According to r²SCAN, Nb3WMo8 [Immm] has a 450 nm reflectance of 60 %, a 550 nm reflectance of 56 %, a 633 nm reflectance of 59 % and a 650 nm reflectance of 60 %.

According to r2SCAN+rVV10, LaYSb [I4/mmm] has a 450 nm reflectance of 39 %, a 550 nm reflectance of 34 %, a 633 nm reflectance of 33 % and a 650 nm reflectance of 35 %.

At the r²SCAN level, ZrSbH [P-6m2] shows a 450 nm reflectance of 42 %, a 550 nm reflectance of 53 %, a 633 nm reflectance of 55 % and a 650 nm reflectance of 55 %.

According to r²SCAN, Sr2Ga7Ge [P-4m2] has a 450 nm reflectance of 60 %, a 550 nm reflectance of 57 %, a 633 nm reflectance of 58 % and a 650 nm reflectance of 58 %.

At the r²SCAN level, LaPd2Au4 [I4/mmm] shows a 450 nm reflectance of 47 %, a 550 nm reflectance of 50 %, a 633 nm reflectance of 56 % and a 650 nm reflectance of 58 %.

According to r²SCAN, Sc2Hf5Zr4 [C2/m] has a 450 nm reflectance of 47 %, a 550 nm reflectance of 53 %, a 633 nm reflectance of 59 % and a 650 nm reflectance of 60 %.

At the r²SCAN level, MnCoIr2 [I-4m2] shows a 450 nm reflectance of 65 %, a 550 nm reflectance of 63 %, a 633 nm reflectance of 63 % and a 650 nm reflectance of 64 %.

According to r²SCAN, SrRu2Ga2B [P4/mmm] has a 450 nm reflectance of 37 %, a 550 nm reflectance of 40 %, a 633 nm reflectance of 39 % and a 650 nm reflectance of 38 %.

At the r²SCAN level, SrZnIn [C2/m] shows a 450 nm reflectance of 52 %, a 550 nm reflectance of 60 %, a 633 nm reflectance of 62 % and a 650 nm reflectance of 61 %.

According to r²SCAN, CoIn [P6/mmm] has a 450 nm reflectance of 52 %, a 550 nm reflectance of 56 %, a 633 nm reflectance of 55 % and a 650 nm reflectance of 55 %.

According to r²SCAN, Pd6Ga2As [P-62m] has a 450 nm reflectance of 52 %, a 550 nm reflectance of 60 %, a 633 nm reflectance of 57 % and a 650 nm reflectance of 55 %.

At the r²SCAN level, TiNbMoAl [P4mm] shows a 450 nm reflectance of 56 %, a 550 nm reflectance of 61 %, a 633 nm reflectance of 59 % and a 650 nm reflectance of 58 %.

According to r²SCAN, terbium hexaboride (TbB6) [Pm-3m] has a 450 nm reflectance of 26 %, a 550 nm reflectance of 12 %, a 633 nm reflectance of 16 % and a 650 nm reflectance of 37 %.

At the r²SCAN level, LaCo2Zn [R3m] shows a 450 nm reflectance of 53 %, a 550 nm reflectance of 54 %, a 633 nm reflectance of 54 % and a 650 nm reflectance of 54 %.

According to r²SCAN, MgRu3B4 [Cmcm] has a 450 nm reflectance of 48 %, a 550 nm reflectance of 46 %, a 633 nm reflectance of 47 % and a 650 nm reflectance of 47 %.

According to r²SCAN, CaPd2InGa [P4/nmm] has a 450 nm reflectance of 55 %, a 550 nm reflectance of 72 %, a 633 nm reflectance of 74 % and a 650 nm reflectance of 74 %.

According to r²SCAN, Cu3Au8In2 [Cmmm] has a 450 nm reflectance of 57 %, a 550 nm reflectance of 67 %, a 633 nm reflectance of 80 % and a 650 nm reflectance of 81 %.

At the r²SCAN level, Bi2PdO4 [I4cm] shows a 450 nm reflectance of 21 %, a 550 nm reflectance of 23 %, a 633 nm reflectance of 22 % and a 650 nm reflectance of 22 %.

According to r²SCAN, AgRh2S4 [Fd-3m] has a 450 nm reflectance of 41 %, a 550 nm reflectance of 39 %, a 633 nm reflectance of 37 % and a 650 nm reflectance of 37 %.

According to r2SCAN+rVV10, Ba6In2NF [Fm-3m] has a 450 nm reflectance of 35 %, a 550 nm reflectance of 38 %, a 633 nm reflectance of 38 % and a 650 nm reflectance of 39 %.

At the r²SCAN level, HfVRh6 [P4/mmm] shows a 450 nm reflectance of 64 %, a 550 nm reflectance of 70 %, a 633 nm reflectance of 71 % and a 650 nm reflectance of 71 %.

According to r²SCAN, HfNbCu [P4/nmm] has a 450 nm reflectance of 53 %, a 550 nm reflectance of 54 %, a 633 nm reflectance of 54 % and a 650 nm reflectance of 54 %.

At the r²SCAN level, BaMgAu2Ga2 [P-3m1] shows a 450 nm reflectance of 47 %, a 550 nm reflectance of 49 %, a 633 nm reflectance of 54 % and a 650 nm reflectance of 56 %.

According to r²SCAN, ScMg2Zn [Cmcm] has a 450 nm reflectance of 51 %, a 550 nm reflectance of 59 %, a 633 nm reflectance of 60 % and a 650 nm reflectance of 62 %.

At the r²SCAN level, CuBe2 [Fd-3m] shows a 450 nm reflectance of 44 %, a 550 nm reflectance of 44 %, a 633 nm reflectance of 51 % and a 650 nm reflectance of 53 %.

According to r²SCAN, Ba2Sr6PdAu [Fm-3m] has a 450 nm reflectance of 42 %, a 550 nm reflectance of 64 %, a 633 nm reflectance of 58 % and a 650 nm reflectance of 59 %.

According to r²SCAN, Y4Ni11In20 [C2/m] has a 450 nm reflectance of 52 %, a 550 nm reflectance of 52 %, a 633 nm reflectance of 54 % and a 650 nm reflectance of 54 %.

At the r²SCAN level, Sr2RhPt3 [R-3m] shows a 450 nm reflectance of 53 %, a 550 nm reflectance of 61 %, a 633 nm reflectance of 65 % and a 650 nm reflectance of 66 %.

At the r²SCAN level, MnP-type IrSi [Pnma] shows a 450 nm reflectance of 43 %, a 550 nm reflectance of 37 %, a 633 nm reflectance of 36 % and a 650 nm reflectance of 35 %.

According to r2SCAN+rVV10, Mg2Bi [P4/nmm] has a 450 nm reflectance of 54 %, a 550 nm reflectance of 55 %, a 633 nm reflectance of 47 % and a 650 nm reflectance of 46 %.

According to r²SCAN, HfPt12In3 [P4/mmm] has a 450 nm reflectance of 59 %, a 550 nm reflectance of 66 %, a 633 nm reflectance of 61 % and a 650 nm reflectance of 61 %.

According to r²SCAN, YNi2As2 [I4/mmm] has a 450 nm reflectance of 42 %, a 550 nm reflectance of 50 %, a 633 nm reflectance of 52 % and a 650 nm reflectance of 52 %.